At the PET-MAD-S 1.6 (machine-learned potential) level, trigonal lithium metaniobate shows a unit cell volume (hexagonal axes) of 315.8 Å³, a number of formula units Z of 6 and a volume per atom of 10.53 Å³. According to HSE06+D3, KLi₂Bi in Fm3̄m has a cell volume (16 atoms) of 351.8 Å³. According to DFT (LDA), Pd2GaSb in Pmn21 has a volume of the unit cell of 135.9 Å³, a number of formula units Z of 2 and a volume per atom of 16.99 Å³. According to r2SCAN+rVV10, SrSI in C2/m has a cell volume of 426.7 Å³ and a number of formula units Z of 4. At the HSEsol level, Bi₃AsSe₃ in P2₁/m shows a unit cell volume of 409.2 Å³ and a number of atoms in the cell of 14. At the PET-OMat-S (machine-learned potential) level, Hf₂NbTl in Cmcm shows a unit cell volume of 337.4 Å³, a number of formula units Z of 4 and a volume per atom of 21.08 Å³. At the DFT-PBEsol level, HgS (mercury(II) sulfide) in P4₂/mnm shows a unit-cell volume (Z = 4) of 213.4 Å³. At the optB86b-vdW level, rocksalt hafnium(III) nitride shows a volume of the conventional unit cell of 92.64 Å³, a number of atoms in the cell of 8 and a volume per atom of 11.58 Å³. At the HSEsol level, K₃NaSn₃Se₈ in P4/nbm shows a unit-cell volume (Z = 2) of 903.6 Å³. According to GFN1-xTB (tight binding), zinc-blende BP in F-43m has a volume of the unit cell (8 atoms) of 95.75 Å³. According to MACE-MPA-0 (machine-learned potential), ZnY₂O₄ in Fd3̄m has a unit cell volume of 820.8 Å³ and a number of atoms in the cell of 56. According to DFT-PBEsol, K₅H₄Br in Immm has a cell volume V of 510.3 Å³, a number of atoms in the cell of 20 and a volume per atom of 25.52 Å³.